First-principles data

Compound	Space group	experimental value	Theory	Result
D019 Mn₃Ga	P6₃/mmc	-	DFT-r2SCAN	shear modulus 61 GPa; Young's modulus 148 GPa
CuGe₁₂Si₁₆P₃	P1	-	r2SCAN+rVV10	shear modulus 62 GPa; Young's modulus 150 GPa
Ni₃PtAl₄	P4/mmm	-	DFT-r2SCAN	shear modulus 65.3 GPa; Young's modulus 175 GPa; Poisson ratio 0.34; density 8.01 g/cm³; hydrostatic bulk modulus 183 GPa; universal anisotropy index 3.5
Ba₂Zr₂O₅	Imma	-	DFT-r2SCAN	shear modulus 78.2 GPa; Young's modulus 193 GPa; Poisson ratio 0.23; density 5.96 g/cm³; hydrostatic bulk modulus 119 GPa; universal anisotropy index 0.15
LaY2Mg	Immm	-	DFT-r2SCAN	shear modulus 22.7 GPa; Young's modulus 56.3 GPa; Poisson ratio 0.24; density 4.40 g/cm³; hydrostatic bulk modulus 36.0 GPa; universal anisotropy index 1.5
Mg₃Ag₃Ga₂	P-62m	-	DFT-r2SCAN	shear modulus 32.2 GPa; Young's modulus 83.3 GPa; Poisson ratio 0.29; density 6.09 g/cm³; hydrostatic bulk modulus 64.9 GPa; universal anisotropy index 0.29
SrMnGe	P4/nmm	-	DFT-r2SCAN	shear modulus 35.8 GPa; Young's modulus 85.5 GPa; Poisson ratio 0.20; density 4.94 g/cm³; hydrostatic bulk modulus 46.2 GPa; universal anisotropy index 0.56
Zr₅CuPb₃	P6₃/mcm	-	r2SCAN+rVV10	shear modulus 69 GPa; Young's modulus 172 GPa
NiMoN₂	R3m	-	DFT-r2SCAN	shear modulus 155 GPa; Young's modulus 394 GPa
marcasite-type cobalt ditelluride	-	density = 8 g/cm³ (marcasite, from X-ray cell)	DFT-r2SCAN	shear modulus 45.1 GPa; Young's modulus 113 GPa; Poisson ratio 0.25; density 7.77 g/cm³; hydrostatic bulk modulus 75.1 GPa; universal anisotropy index 0.10
DyPtAl	Pnma	-	DFT-r2SCAN	shear modulus 40 GPa; Young's modulus 107 GPa
ZnAlSbTe	Pca2₁	-	r2SCAN+rVV10	shear modulus 28 GPa; Young's modulus 71 GPa
Th₂CCl₃	C2/m	-	r2SCAN+rVV10	shear modulus 20.3 GPa; Young's modulus 51.7 GPa; Poisson ratio 0.27; density 6.31 g/cm³; hydrostatic bulk modulus 33.4 GPa; universal anisotropy index 1.4
YZr₅P₆	C2/m	-	DFT-r2SCAN	shear modulus 79.3 GPa; Young's modulus 198 GPa; Poisson ratio 0.25; density 5.29 g/cm³; hydrostatic bulk modulus 132 GPa; universal anisotropy index 1.2
AlB	R3m	-	DFT-r2SCAN	shear modulus 84 GPa; Young's modulus 209 GPa
Nd3UO6Cl3	P63/m	-	r2SCAN+rVV10	shear modulus 50 GPa; Young's modulus 128 GPa